Simulation summary

crystal; space group; case; functional; result
tetragonal Ba₄SnSb₄; P4₂/nmc, no. 137; temperature: 300 K; r2SCAN+rVV10; "cubic anharmonicity of the forces at classical thermal amplitudes as a percentage of the harmonic term 21; percentage contribution of four-phonon processes to the scattering of heat-carrying phonons 7; percent of lattice heat conduction due to interband phonon tunneling 11"
monoclinic AsSeI; P2₁/c, no. 14; temperature: 300 K; r2SCAN+rVV10; "cubic anharmonicity of the forces at classical thermal amplitudes as a percentage of the harmonic term 18; percentage contribution of four-phonon processes to the scattering of heat-carrying phonons 10; percent of lattice heat conduction due to interband phonon tunneling 6"
Ba2Ge; Pnma; at 600 K; r²SCAN; "cubic anharmonicity of the forces at classical thermal amplitudes as a percentage of the harmonic term 30; percentage contribution of four-phonon processes to the scattering of heat-carrying phonons 17; percent of lattice heat conduction due to interband phonon tunneling 32"
monoclinic MnZr₂TaO₈; C2/m, no. 12; temperature: 300 K; r2SCAN+U; "cubic anharmonicity of the forces at classical thermal amplitudes as a percentage of the harmonic term 15; percentage contribution of four-phonon processes to the scattering of heat-carrying phonons 10; percent of lattice heat conduction due to interband phonon tunneling 7"
tetragonal ZnBeSe₂; P4̄m2, no. 115; temperature: 300 K; r²SCAN; "cubic anharmonicity of the forces at classical thermal amplitudes as a percentage of the harmonic term 17; percentage contribution of four-phonon processes to the scattering of heat-carrying phonons 9; percent of lattice heat conduction due to interband phonon tunneling 0.00"
rhombohedral Ti₂FeNiSb₂; R3m, no. 160; temperature: 300 K; r²SCAN; "cubic anharmonicity of the forces at classical thermal amplitudes as a percentage of the harmonic term 13; percentage contribution of four-phonon processes to the scattering of heat-carrying phonons 2; percent of lattice heat conduction due to interband phonon tunneling 1"
orthorhombic NiC₂N₄H₂; Pnnm, no. 58; temperature: 300 K; r²SCAN; cubic anharmonicity of the forces at classical thermal amplitudes as a percentage of the harmonic term 16
monoclinic KYSiS₄; P2₁, no. 4; temperature: 300 K; r²SCAN; "cubic anharmonicity of the forces at classical thermal amplitudes as a percentage of the harmonic term 17; percentage contribution of four-phonon processes to the scattering of heat-carrying phonons 11; percent of lattice heat conduction due to interband phonon tunneling 13"
tetragonal SrLaMo₂O₈; I4̄, no. 82; temperature: 600 K; r2SCAN+U; "cubic anharmonicity of the forces at classical thermal amplitudes as a percentage of the harmonic term 22; percentage contribution of four-phonon processes to the scattering of heat-carrying phonons 8; percent of lattice heat conduction due to interband phonon tunneling 27"
CsHoCoSe3; Cmcm; at 300 K; r2SCAN+rVV10; "cubic anharmonicity of the forces at classical thermal amplitudes as a percentage of the harmonic term 21; percentage contribution of four-phonon processes to the scattering of heat-carrying phonons 14; percent of lattice heat conduction due to interband phonon tunneling 4"
monoclinic La₂YScO₆; P2₁/c, no. 14; temperature: 300 K; r²SCAN; "cubic anharmonicity of the forces at classical thermal amplitudes as a percentage of the harmonic term 14; percentage contribution of four-phonon processes to the scattering of heat-carrying phonons 15; percent of lattice heat conduction due to interband phonon tunneling 16"
orthorhombic Fe₂SiO₄; Pnma, no. 62; temperature: 600 K; r2SCAN+U; "cubic anharmonicity of the forces at classical thermal amplitudes as a percentage of the harmonic term 20; percentage contribution of four-phonon processes to the scattering of heat-carrying phonons 18; percent of lattice heat conduction due to interband phonon tunneling 33"
orthorhombic CsTbCdTe₃; Cmcm, no. 63; temperature: 300 K; r2SCAN+rVV10; "cubic anharmonicity of the forces at classical thermal amplitudes as a percentage of the harmonic term 22; percentage contribution of four-phonon processes to the scattering of heat-carrying phonons 13; percent of lattice heat conduction due to interband phonon tunneling 7"
tetragonal Cr₂TiO₄; I4₁/amd, no. 141; temperature: 600 K; r2SCAN+U; "cubic anharmonicity of the forces at classical thermal amplitudes as a percentage of the harmonic term 25; percentage contribution of four-phonon processes to the scattering of heat-carrying phonons 31; percent of lattice heat conduction due to interband phonon tunneling 18"
trigonal SrAlGeH; P3m1, no. 156; temperature: 300 K; r²SCAN; "cubic anharmonicity of the forces at classical thermal amplitudes as a percentage of the harmonic term 19; percentage contribution of four-phonon processes to the scattering of heat-carrying phonons 13; percent of lattice heat conduction due to interband phonon tunneling 1"
monoclinic CaSeO₃; P2₁/c, no. 14; temperature: 600 K; r²SCAN; "cubic anharmonicity of the forces at classical thermal amplitudes as a percentage of the harmonic term 22; percentage contribution of four-phonon processes to the scattering of heat-carrying phonons 17; percent of lattice heat conduction due to interband phonon tunneling 32"
tetragonal SrCaCr₂O₈; I4̄m2, no. 119; temperature: 300 K; r²SCAN; cubic anharmonicity of the forces at classical thermal amplitudes as a percentage of the harmonic term 14
tetragonal La₄Ni₃O₈; I4/mmm, no. 139; temperature: 600 K; r2SCAN+U; "cubic anharmonicity of the forces at classical thermal amplitudes as a percentage of the harmonic term 25; percentage contribution of four-phonon processes to the scattering of heat-carrying phonons 15; percent of lattice heat conduction due to interband phonon tunneling 21"
Be2SnSiP4; I-4; at 600 K; r²SCAN; "cubic anharmonicity of the forces at classical thermal amplitudes as a percentage of the harmonic term 21; percentage contribution of four-phonon processes to the scattering of heat-carrying phonons 10; percent of lattice heat conduction due to interband phonon tunneling 1"
defect chalcopyrite MnGa₂S₄; -; temperature: 600 K; r²SCAN; "cubic anharmonicity of the forces at classical thermal amplitudes as a percentage of the harmonic term 26; percentage contribution of four-phonon processes to the scattering of heat-carrying phonons 17; percent of lattice heat conduction due to interband phonon tunneling 2"
rhombohedral YMn₃(BO₃)₄; R3, no. 146; temperature: 600 K; r2SCAN+U; "cubic anharmonicity of the forces at classical thermal amplitudes as a percentage of the harmonic term 19; percentage contribution of four-phonon processes to the scattering of heat-carrying phonons 10; percent of lattice heat conduction due to interband phonon tunneling 38"
wurtzite-derived BeSiN₂; -; temperature: 600 K; r²SCAN; "cubic anharmonicity of the forces at classical thermal amplitudes as a percentage of the harmonic term 15; percentage contribution of four-phonon processes to the scattering of heat-carrying phonons 6; percent of lattice heat conduction due to interband phonon tunneling 1"
Sr2CoRuO6; C2/m; at 300 K; r2SCAN+U; "cubic anharmonicity of the forces at classical thermal amplitudes as a percentage of the harmonic term 16; percentage contribution of four-phonon processes to the scattering of heat-carrying phonons 11; percent of lattice heat conduction due to interband phonon tunneling 11"
orthorhombic ordered ZrSe₁.₅S₀.₅; Pmn2₁, no. 31; temperature: 600 K; r2SCAN+rVV10; "cubic anharmonicity of the forces at classical thermal amplitudes as a percentage of the harmonic term 25; percentage contribution of four-phonon processes to the scattering of heat-carrying phonons 14; percent of lattice heat conduction due to interband phonon tunneling 6"
cubic Ba₄MnSn₃O₁₂; Im3̄m, no. 229; temperature: 600 K; r2SCAN+U; "cubic anharmonicity of the forces at classical thermal amplitudes as a percentage of the harmonic term 22; percentage contribution of four-phonon processes to the scattering of heat-carrying phonons 14"
orthorhombic BaAu₂GeS₄; I222, no. 23; temperature: 600 K; r2SCAN+rVV10; "cubic anharmonicity of the forces at classical thermal amplitudes as a percentage of the harmonic term 29; percentage contribution of four-phonon processes to the scattering of heat-carrying phonons 20; percent of lattice heat conduction due to interband phonon tunneling 16"
Mg2ZnO3; Cmc21; at 300 K; r²SCAN; "cubic anharmonicity of the forces at classical thermal amplitudes as a percentage of the harmonic term 19; percentage contribution of four-phonon processes to the scattering of heat-carrying phonons 5; percent of lattice heat conduction due to interband phonon tunneling 1"
BaPt2S4; P21/m; at 600 K; r²SCAN; "cubic anharmonicity of the forces at classical thermal amplitudes as a percentage of the harmonic term 23; percentage contribution of four-phonon processes to the scattering of heat-carrying phonons 16; percent of lattice heat conduction due to interband phonon tunneling 10"
triclinic NiIn₂Se₄; P1, no. 1; temperature: 300 K; r2SCAN+rVV10; "cubic anharmonicity of the forces at classical thermal amplitudes as a percentage of the harmonic term 21; percentage contribution of four-phonon processes to the scattering of heat-carrying phonons 11; percent of lattice heat conduction due to interband phonon tunneling 3"
rock-salt SrO; Fm-3m; at 300 K; r²SCAN; "cubic anharmonicity of the forces at classical thermal amplitudes as a percentage of the harmonic term 16; percentage contribution of four-phonon processes to the scattering of heat-carrying phonons 12; percent of lattice heat conduction due to interband phonon tunneling 1"
monoclinic BeP₂; C2/c, no. 15; temperature: 600 K; r²SCAN; "cubic anharmonicity of the forces at classical thermal amplitudes as a percentage of the harmonic term 19; percentage contribution of four-phonon processes to the scattering of heat-carrying phonons 10; percent of lattice heat conduction due to interband phonon tunneling 1"
rhombohedral VW₄Se₁₀; R3m, no. 160; temperature: 600 K; r2SCAN+rVV10; "cubic anharmonicity of the forces at classical thermal amplitudes as a percentage of the harmonic term 18; percentage contribution of four-phonon processes to the scattering of heat-carrying phonons 6; percent of lattice heat conduction due to interband phonon tunneling 0.00"